Q: What does r2SCAN meta-GGA give for AlCuGa2La in I-4m2?
A: The unscreened plasma energy of free electrons is 4.26 eV, the least unscreened plasma energy over polarisations is 3.51 eV, the lowest plasmon is 13.92 eV, the sunlight absorbed by an opaque piece is 43 %, the daylight through a 10 nm film is 20 % and the width of hyperbolic range is 0.00 eV.

Task: estimate the r2SCAN+rVV10 result for MoSSe3W in P3m1.
Answer: rms displacement at 298 K (W, c) 0.064 Å, rms displacement at 298 K (W, perpendicular to c) 0.063 Å, rms displacement at 298 K (Mo, c) 0.065 Å, rms displacement at 298 K (Mo, perpendicular to c) 0.065 Å, rms displacement at 298 K (Se, c) 0.070 Å and rms displacement at 298 K (Se, perpendicular to c) 0.074 Å

Q: What does r2SCAN+SOC give for B2Rh6Sn5 in P-62m (remark: The undoped crystal's own electrons and holes change the coefficient by 10 μV/K or more up to 10²¹ per cm³ at 300 K, up to 10²¹ at 600 K and up to 10²¹ at 900 K, and the second set's often at heavier doping and lower temperature too. Those values hang on the overlap, and on giving electrons and holes the same relaxation time. r2SCAN can close a real gap. HSE06 gives these bands no gap)?
A: The undoped Seebeck coefficient (300 K) is 3 μV/K, the undoped Seebeck coefficient (600 K) is 3 μV/K and the undoped Seebeck coefficient (900 K) is 1 μV/K.

Task: estimate the r2SCAN+rVV10 result for a freestanding sheet of GeSSeSn in P2_1/m (1L nanosheet).
Answer: cleavage energy 0.45 J/m2

Task: estimate the r2SCAN0 result for CaHgO2 in Cmcm.
Answer: formation energy -1.83 eV/atom

Q: What does r2SCAN+U give for Ni7O24P6 in P-1?
A: The states at the Fermi level per eV per atom of its element (Ni 3d) is 0.24, the states at the Fermi level per eV per atom of its element (P 3p) is 0.007 and the states at the Fermi level per eV per atom of its element (O 2p) is 0.31.

Q: What does r2SCAN meta-GGA give for PtRh5 in Amm2?
A: The mean Bader charge (Rh) is 0.05 e and the mean Bader charge (Pt) is -0.26 e.

Task: estimate the r2SCAN+rVV10 with HSE06 band edges result for I-42d CdSnAs2(100) on F-43m InAs(100), fit 3 (remark: not checked against measurements).
Answer: valence offset (film less substrate) 0.12 eV and conduction offset (film less substrate) 0.02 eV

Task: estimate the r2SCAN+U result for Sr2LaMn2O7 in I4/mmm.
Answer: electrons per atom (filled shells, O 2p) 5.1 and band centre from the Fermi level (filled shells, O 2p) -3.70 eV

Q: What does r2SCAN meta-GGA give for lisiguangite (BiCuPtS3)?
A: The density is 7.72 g/cm³, the energy above competing phases is -44 meV/atom and the cohesive energy is 3.90 eV/atom.

Task: estimate the r2SCAN meta-GGA result for Fe2Pd5V in Pbam.
Answer: plasma frequency 3.79 eV, rms Fermi velocity 3.42 ×10⁵ m/s, resistivity times mean free path 15.4 ×10⁻¹⁶ Ω m², lowest plasma frequency 3.32 eV, highest plasma frequency 4.33 eV and resistivity times mean free path along best axis 13.2 ×10⁻¹⁶ Ω m²

Task: estimate the r2SCAN+rVV10 result for C32H30Cu2N6O6 in P-1.
Answer: electron density of states mass 19 m_e, effective density of conduction states at 300 K 2.1e+21 per cm³, distance to the next conduction band of its spin 0.43 eV, hole density of states mass 16 m_e, effective density of valence states at 300 K 1.6e+21 per cm³ and distance to the next valence band of its spin 0.40 eV

Task: estimate the PBEsol+DMFT at 600 K with a fixed double counting result for NdNiSn in Pnma (double counting: fixed, bands: pbesol, kelvin: 600) (remark: 4f levels left out).
Answer: magnetic ions' share of the states at the poorer edge of the gap by DMFT, taken as 0 if there is no gap or a wide band sets it 0.00 %

Task: estimate the r2SCAN+rVV10 result for the Pd (111)/1L-GeSe contact (remark: the sheet didn't stay whole).
Answer: unrelaxed work of separation 2.33 J/m², work function of the contact 5.32 eV and change of vacuum level on adding the sheet -1.02 eV

Task: estimate the HSE06 hybrid DFT result for interstitial Li in 24R-SiC in R3m.
Answer: transition level above valence band (+1/0) 2.54 eV and transition level below conduction band (+1/0) 0.07 eV

Q: What does r2SCAN meta-GGA give for Cd2S4Si in I-4 (temperature: 300)?
A: The lattice thermal conductivity along c at 300 K by the Boltzmann equation in r2SCAN is 3.67 W/(m K).